{"compound": "Ba2Zn4InSn3", "space_group": "P-4m2", "method": "r²SCAN", "absorption cross section per unit volume of a small sphere in water from 400 to 700 nm [μm²/μm³]": 11, "absorption cross section per unit volume of a small sphere in water from 700 to 1350 nm [μm²/μm³]": 6.5}
{"compound": "NiAu7", "space_group": "Fm-3m, #225", "method": "r²SCAN", "remark": "metallic, and in good metals electrons carry most of the heat", "electronic thermal conductivity κ_e at 300 K estimated using the Wiedemann-Franz law [W/(m·K)]": 150, "Pugh ratio (K/G)": 6.51, "longitudinal wave speed c_L [km s⁻¹]": 3.28, "shear wave velocity [km s⁻¹]": 1.17, "Debye velocity [km s⁻¹]": 1.33, "characteristic Debye temperature Θ [K]": 155, "glass limit of κ_lat [W/(m·K)]": 0.48}
{"compound": "NaCrTe2", "space_group": "R-3m, #166", "method": "PET-OMat-S (machine-learned potential)", "V/N [Å³/atom]": 31.5}
{"compound": "Y7Ni4Sb3Te6", "space_group": "P31m", "method": "HSE06", "calculated minimum direct energy gap [eV]": 1.27, "calculated band gap with SOC [eV]": 0.30}
{"compound": "La4IrIn", "space_group": "C2/c, #15", "method": "r²SCAN", "n(La 5d) per atom summed over filled states": 2.2, "La 5d-band center vs. E_F (occupied states) [eV]": -1.60, "n(La 4f) per atom summed over filled states": 0.2, "La 4f-band center vs. E_F (occupied states) [eV]": -1.52, "n(Ir 5d) per atom summed over filled states": 7.9, "Ir 5d-band center vs. E_F (occupied states) [eV]": -2.89}
{"compound": "CaZnOS", "space_group": "P63mc", "system": "(10-10) surface, ending in half a plane of Zn2O2 over CaS", "method": "r²SCAN", "mean in-plane tensile surface stress [N/m]": 0.6}
{"compound": "Cu3TaTe4", "space_group": "P-43m, #215", "method": "PBEsol", "E_form [eV per atom]": -0.22}
{"compound": "Zr4AgN2", "space_group": "Cmcm, #63", "method": "r²SCAN", "K_0 [GPa]": 173}
{"compound": "Ba2Sn6Bi", "space_group": "P-3m1, #164", "method": "r²SCAN", "spectral width of the hyperbolic regime [eV]": 0.00, "⟨ε_2^inter⟩ (800–2500 nm)": 49}
{"compound": "NbRh3", "space_group": "Pm-3m", "system": "neutral Rh vacancy, Rh-rich", "method": "r²SCAN", "formation energy [eV]": 2.81}
{"compound": "B20 RhSn", "method": "PBEsol+DMFT", "largest screened d-shell local moment in the paramagnetic phase [μ_B]": 0.033, "largest instantaneous d-shell magnetic moment [μ_B]": 1.143, "quasiparticle mass enhancement": 1.099}
{"compound": "AgScSnSe3", "space_group": "Pnma, #62", "method": "HSE06", "calculated band gap [eV]": 1.34}